DFT results

Formula, Symmetry, Method, Intensity reflection coefficient at 450 nm [%], Intensity reflection coefficient at 550 nm [%], Intensity reflection coefficient at 633 nm [%], Intensity reflection coefficient at 650 nm [%]
rhombohedral Sc2SiSe, R-3m, r²SCAN, 37, 39, 44, 45
monoclinic PtY6Te3S2, C2/m, r2SCAN+rVV10, 24, 28, 31, 31
orthorhombic Al6Mo, Cmcm, r²SCAN, 56, 53, 54, 54
Sn3BiAs4, Cmmm, r2SCAN+rVV10, 82, 79, 79, 79
CaMg4Zn2, Cmmm, r²SCAN, 77, 73, 75, 77
Mg5AuZn4, P4/mmm, r²SCAN, 79, 85, 90, 90
Pd3AgBi, P21/m, r²SCAN, 50, 58, 62, 62
orthorhombic Ga8Cu3Ca3, Immm, r²SCAN, 59, 59, 58, 59
Y2Ni, Pnma, r²SCAN, 43, 51, 52, 52
rhombohedral La2AsS, R-3m, r2SCAN+rVV10, 28, 26, 17, 15